Simulation summary

Formula; Space group; Theory; Result
PtFeNi6; Fm-3m; DFT (PBEsol); "volume of the unit cell 357.9 Å³; number of formula units Z 4"
YCuAs2; P4/nmm, tetragonal; DFT (PBE); "volume of the unit cell 151.4 Å³; number of atoms in the cell 8"
Zr4V8W4C7N; Fmm2; r2SCAN meta-GGA; "volume of the unit cell 1180 Å³; number of atoms in the cell 96"
Al4NP3; P-4m2, tetragonal; SG4; volume of the unit cell (8 atoms) 137.3 Å³
BaCaRu2O6; Fm-3m, cubic; r2SCAN meta-GGA; "volume of the unit cell 495.6 Å³; number of formula units Z 4"
niobium disulfide; R-3m, rhombohedral; DFT-LDA; "volume of the unit cell (hexagonal axes) 165.5 Å³; number of atoms in the cell 9"
Pb2HfTiO6; Fm-3m, cubic; SevenNet-l3i5 (machine-learned potential); volume of the unit cell (40 atoms) 535.1 Å³
YNiAl; P-62m, hexagonal; DFT (PBE); "volume of the unit cell 164.5 Å³; number of formula units Z 3; volume per atom 18.28 Å³"
WMoTeSe3; Pmn21, orthorhombic; r2SCAN+rVV10; volume of the unit cell (12 atoms) 263.4 Å³
Cd8S3Se5; R3m, rhombohedral; r2SCAN meta-GGA; "volume of the unit cell (hexagonal axes) 1324 Å³; number of formula units Z 3"
marcasite-type osmium diphosphide; -; DFT (PBE); "volume of the unit cell 90.17 Å³; number of formula units Z 2"
SnAsGe2; Pmm2, orthorhombic; PET-OMat-S (machine-learned potential); "volume of the unit cell 88.24 Å³; number of formula units Z 1"
ordered PbS0.8Te0.2; R-3m, rhombohedral; PBE0; volume of the unit cell (hexagonal axes, 30 atoms) 841.6 Å³
Pb3SSe2; P-3m1, trigonal; DFT-LDA; "volume of the unit cell 156.8 Å³; number of atoms in the cell 6"
In5GaSb5As; P3m1, trigonal; revM06; "volume of the unit cell (Z = 1) 388.4 Å³; volume per atom 32.37 Å³"
LiSr4Tl12; Im-3m, cubic; r2SCAN meta-GGA; "volume of the unit cell (Z = 2) 1001 Å³; volume per atom 29.45 Å³"